Computed values

r²SCAN gives NbCu7 (Fm-3m) (+1.6% biaxial strain in the (001) plane) a spin polarisation near the Fermi level of 35.95 %.